Co3CeB2 (No. 191) was studied in optB86b-vdW, where its m_spin(Ce) equals 0.00 Bohr magnetons and its m_spin(Co) equals 0.00 Bohr magnetons.